{"compound": "aluminum tantalate (AlTaO₄)", "space_group": "#12", "method": "r²SCAN+D3(BJ)-ATM", "conventional cell volume [Å³]": 280.6, "number of formula units Z": 4}
{"compound": "AgSnSiGeTe4", "space_group": "P2/m", "method": "DFT (PBEsol)", "unit cell volume [Å³]": 204.7, "number of formula units Z": 1}
{"compound": "MgSe₅Sn₄", "space_group": "#166", "method": "r²SCAN+SOC", "unit-cell volume (hexagonal axes) [Å³]": 782.4, "number of atoms in the cell": 30, "volume per atom [Å³]": 26.08}
{"compound": "bromine (Br)", "space_group": "#12", "method": "DFT-LDA", "cell volume V (4 atoms) [Å³]": 118.2}
{"compound": "ZnMg3SeTe3", "space_group": "Pmm2", "method": "r2SCAN meta-GGA", "cell volume V [Å³]": 244.6, "number of formula units Z": 1}
{"compound": "K2O6BrCl", "space_group": "R3m", "method": "PET-OMAD-S+D3(BJ) (machine-learned potential)", "volume of the unit cell (hexagonal axes) [Å³]": 469.7, "number of atoms in the cell": 30}
{"compound": "Nb₁₆O₈₀SbV₁₅", "space_group": "#8", "method": "r2SCAN meta-GGA", "conventional cell volume [Å³]": 3705, "number of atoms in the cell": 224}
{"compound": "Mo₂P₂Sr", "space_group": "#139", "method": "DFT (PBE)", "unit-cell volume [Å³]": 197.7, "number of formula units Z": 2}